According to HSE06, silver bismuth telluride [R-3m] has a calculated Eg (direct) of 1.42 eV, a volumetric mass density of 8.06 g/cm³ and a ΔE vs. competing phases of 21 meV/atom. In experiments on AgBiTe2 (rocksalt (B1), Fm-3m), the band gap is 0.3 eV. In experiments on AgBiTe2 (room-temperature phase, hexagonal), the density is 8.3 g/cm³ (298 K, not thermodynamically stable, X-ray).

According to r2SCAN, the rhenium carbide ReC2 [P6_3/mmc] (at the lattice parameters of ReB2) has an average distance from each atom to its closest neighbor of 1.985 angstrom and an average distance from the C site to its 3 nearest neighbors of 1.868 angstrom.

According to r2SCAN+rVV10, a Pb substitutional on Bi in demicheleite-(Br) (bismuth sulfobromide) (substituted fraction x = 1/8) (remark: doubtful: it includes the strain energy of another functional's geometry) has an energy of substitution of 0.84 eV.

At the LDA level, neutral interstitial S in niobium tin sulfide NbSnS4 [P3m1] (calculated in a cell of 24 atoms) shows a density of electronic states g(E) within roughly 0.4 eV on either side of the Fermi level of 0.281 states/eV per atom.